We ran PBEsol+DMFT on Pt3NiTe4 (Fmmm, no. 69) and found that its electronic heat capacity coefficient γ is 3.928 mJ/(mol K²).
When IrVCaGe2 (I-4m2, no. 119) is calculated with PBEsol+DMFT, the electronic heat capacity coefficient γ is 27.625 mJ/(mol K²).
We ran PBEsol+DMFT on C15 ZrCo2 (Fd-3m) and found that its electronic heat capacity coefficient γ is 13.239 mJ/(mol K²).
We ran PBEsol+DMFT on Mo2TiWTe8 (Pmm2, no. 25) and found that its electronic heat capacity coefficient γ is 12.44 mJ/(mol K²).
We ran PBEsol+DMFT on CrB-type VB and found that its electronic heat capacity coefficient γ is 1.820 mJ/(mol K²).
When AuTaTi (P4/nmm, no. 129) is calculated with PBEsol+DMFT (remark: doubtful: differences from other cells or methods may come from unequal k-meshes, smearings or other settings), the electronic heat capacity coefficient γ is 6.897 mJ/(mol K²).
We ran PBEsol+DMFT on the (010) face of MnB4 (Pnnm, no. 58) (16.0 Å slab) and found that its electronic heat capacity coefficient γ is 7.805 mJ/(mol K²).
We ran PBEsol+DMFT on AlCo3 (Fm-3m, no. 225) and found that its electronic heat capacity coefficient γ is 93.12 mJ/(mol K²).
We ran PBEsol+DMFT on CoNi2Ga (P4/mmm) and found that its electronic heat capacity coefficient γ is 75.00 mJ/(mol K²).
We ran PBEsol+DMFT on GaNiHf2 (P4/mmm, no. 123) and found that its electronic heat capacity coefficient γ is 8.936 mJ/(mol K²).
When the (001) surface of CoGe (Pnma) (12.1 Å film) is calculated with PBEsol+DMFT, the electronic heat capacity coefficient γ is 4.890 mJ/(mol K²).
We ran PBEsol+DMFT on Mn2Ho (Fd-3m, no. 227) and found that its electronic heat capacity coefficient γ is 27.375 mJ/(mol K²).